First-principles data

According to r2SCAN+rVV10, La6Sb3P2Te (space group C2/m) has a band centre from the Fermi level (filled shells, Te 5p) of -3.66 eV.
At the G0W0@r2SCAN level, Mg₂Ni₃Si Laves phase shows a lifetime of electrons at 2 eV by G0W0 of 6.1 fs, an inelastic mean free path of electrons at 2 eV by G0W0 of 4.3 nm, an inelastic mean free path of electrons at 5 eV by G0W0 of 1.7 nm, a lifetime of holes at 2 eV by G0W0 of 3.1 fs and an inelastic mean free path of holes at 2 eV by G0W0 of 0.45 nm.
At the r2SCAN with spin–orbit coupling level, monoclinic NbO₂ (niobium dioxide) (space group P2₁/c, #14) (remark: The undoped crystal's own electrons and holes change the coefficient by 10 μV/K or more up to 10¹⁹ per cm³ at 600 K and up to 10²⁰ at 900 K, and the second set's often at heavier doping and lower temperature too. Those values, of which some even have their sign reversed, hang on the gap, and on giving electrons and holes the same relaxation time. r2SCAN usually makes a gap too narrow. HSE06 gives these bands a gap of 1.16 eV) shows a undoped conductivity over relaxation time (300 K) of 0.0014 ×10¹⁸ per Ω m s, a undoped conductivity over relaxation time (600 K) of 0.22 ×10¹⁸ per Ω m s and a undoped conductivity over relaxation time (900 K) of 1.5 ×10¹⁸ per Ω m s.
According to r2SCAN, orthorhombic Tl₂P₂S₆ (space group Immm, #71) has a mean on site force constant (Tl) of 16 N/m, a mean on site force constant (P) of 370 N/m and a mean on site force constant (S) of 150 N/m.
At the r2SCAN+rVV10 level, monoclinic BaAu₂GeSe₂S₂ (space group C2, #5) shows a mean electron effective mass of 0.35 m_e.
According to HSE06 with spin-orbit coupling, BaSn2Sb2 (space group R-3m) has a band gap by HSE06 with spin-orbit coupling of 0.00 eV, an inversion energy by HSE06 (negative if inverted) of 0.00 eV and a topological band gap by HSE06 of 0.00 eV.
According to r2SCAN+U+rVV10, monoclinic CsTl₂MoBr₆ (space group P2₁/c, #14) has a field gradient Vzz (Mo) of -0.93 ×10²¹ V/m², a field gradient's asymmetry (Mo) of 0.37, a quadrupole coupling size (Mo) of 0.496 MHz and a highest NQR line (Mo) of 0.145 MHz.
According to r2SCAN, trigonal Al₂WO₆ (space group P3̄1m, #162) has a field gradient Vzz (O) of -4.17 ×10²¹ V/m², a field gradient's asymmetry (O) of 0.86, a quadrupole coupling size (O) of 2.58 MHz and a highest NQR line (O) of 0.698 MHz.
At the r2SCAN with HSE06 band edges level, a H interstitial in orthorhombic carnegieite NaAlSiO₄ shows a zero phonon line (hole capture at charge -1) of 4.36 eV, a relaxation energy (hole capture at charge -1) of 2.47 eV, an emission peak if radiative (hole capture at charge -1) of 1.89 eV and an emission width at 300 K (hole capture at charge -1) of 0.98 eV.
At the PBEsol level, TiSi2C3 (space group P63mc) (+3% uniaxial strain along [0001], other dimensions held) shows an energy relative to the unstrained cell of 12.53 meV/atom and a uniaxial stress, positive in tension of 11.82 GPa.
According to r2SCAN, MnRh3Zn3 (space group R-3m) has a plasma frequency of 4.31 eV, a rms Fermi velocity of 5.46 ×10⁵ m/s, a resistivity times mean free path of 15.3 ×10⁻¹⁶ Ω m², a lowest plasma frequency of 3.94 eV, a highest plasma frequency of 4.48 eV and a resistivity times mean free path along best axis of 14.0 ×10⁻¹⁶ Ω m².
At the r2SCAN level, monazite-type calcium selenate shows a density of 3.87 g/cm³, an energy above competing phases of 8 meV/atom and a cohesive energy of 4.47 eV/atom. When CaSeO4 (tetragonal, I41/a) is measured, the density is 3.93 g/cm³.